Calculations on TaTiC2 in P4/mmm with PET-OMAD-S (machine-learned potential) (remark: without LO-TO splitting) yield a top optical phonon of 654 cm⁻¹.